Computed values

formula & space group & theory & remark & result \\
\hline
Th2ZrNbSb2 & P-4m2 & r²SCAN & - & unit cell volume 157.6 Å³; number of atoms in the cell 6 \\
CaNiSi₂ & P6₃/mmc, #194 & GGA-PBEsol & - & unit cell volume (Z = 2) 134.6 Å³ \\
Pt2PdB & Imma & GGA-PBEsol & - & unit cell volume 210.6 Å³; number of atoms in the cell 16; volume per atom 13.16 Å³ \\
IrNiCu₂ & C2/m, #12 & GGA-PBEsol & - & unit cell volume (8 atoms) 95.06 Å³ \\
KNa₂P & Immm, #71 & GGA-PBEsol & - & unit cell volume (Z = 2) 183.8 Å³ \\
Re₂O₇ & P2₁2₁2₁, #19 & revPBE+D3 & D3 may have made this false & unit cell volume 1079 Å³; number of atoms in the cell 72; volume per atom 14.98 Å³ \\
Ga₃Bi₅ & P-3m1, #164 & r²SCAN+rVV10 & - & unit cell volume (Z = 10) 2593 Å³; volume per atom 32.41 Å³ \\
BaPd₄Ge₄ & I4/m, #87 & GGA-PBEsol & - & unit cell volume 351.7 Å³; number of atoms in the cell 18 \\
NdVO₄ & I4₁/amd, #141 & GGA-PBE & - & unit cell volume 355.4 Å³; number of formula units Z 4 \\
ScAlCO & R-3m & DFT-LDA & - & unit cell volume (hexagonal axes) 270.3 Å³; number of atoms in the cell 24 \\
Nb3CrC2N2 & P3m1 & GGA-PBEsol & - & unit cell volume 81.22 Å³; number of formula units Z 1; volume per atom 10.15 Å³ \\
PbWTe₃ & P-1, #2 & DFT-LDA & - & unit cell volume (Z = 4) 551.8 Å³; volume per atom 27.59 Å³ \\